Computed values

r²SCAN+rVV10 predicts that orthorhombic thallium bromide (TlBr₂) [Pnna] has a bulk modulus of 16 GPa.

DFT-r2SCAN predicts that tetragonal Pd-Cu-Au compound Pd₅CuAu₄ [P4/mmm] has a bulk modulus of 171 GPa.

DFT (LDA) gives LiVPtZn [F-43m] a bulk modulus of 170 GPa.

DFT-r2SCAN predicts that hexagonal yttrium tin arsenide (Y₁₀Sn₃As₃) [P-62m] has a bulk modulus of 71 GPa.